Q: What does r²SCAN+rVV10 give for YOBr (yttrium oxide bromide) (P4/nmm)?
A: The modulus of hydrostatic compression is 26.8 GPa.

Q: What does r²SCAN+rVV10 give for Pt<sub>2</sub>TeSe<sub>3</sub> (C2/m)?
A: The modulus of hydrostatic compression is 24.8 GPa.

Task: estimate the r2SCAN result for ZnBeSe<sub>2</sub> (Pmn2<sub>1</sub>).
Answer: modulus of hydrostatic compression 71.4 GPa

Q: What does r2SCAN give for Lu<sub>5</sub>Si<sub>3</sub>O (I4/mcm)?
A: The modulus of hydrostatic compression is 77.2 GPa.

Task: estimate the r2SCAN result for Sc<sub>2</sub>HfSi<sub>2</sub> (P4/mbm).
Answer: modulus of hydrostatic compression 101 GPa